A two-dimensional structure of MnBi2Te4 [R-3m] (2 layers thick) was studied in PBE+D3(BJ), where its energy of cleavage equals 0.45 J m-2.